Computed values

At the r²SCAN+rVV10 level, KIn2Sn2Br7 (#44) shows a computed band gap of 1.7 eV.
According to r²SCAN with spin–orbit coupling, hole carriers in AgInGeSe4 (#82) has a highest power factor over relaxation time (300 K) of 18 ×10¹⁰ W/(m K² s), a highest power factor over relaxation time (600 K) of 39 ×10¹⁰ W/(m K² s) and a highest power factor over relaxation time (900 K) of 49 ×10¹⁰ W/(m K² s).
According to DFT (r2SCAN), NiCr2S4 (Fd-3m) has an absorption of a small sphere in water (400 to 700 nm) of 9.9 μm²/μm³ and an absorption of a small sphere in water (700 to 1350 nm) of 7.4 μm²/μm³.
At the DFT (r2SCAN) level, TaWNi12Ga2 (#139) shows a density of states within about 0.4 eV of the Fermi level of 0.532 states/eV per atom and an energy of mixing from WNi6Ga and TaNi6Ga in the P4/mmm structure of -3.284 meV/atom.